Computed values

r2SCAN gives orthorhombic O2Pb [No. 62] a volume of the unit cell (Z = 4) of 176.6 Å³ and a volume per atom of 14.72 Å³.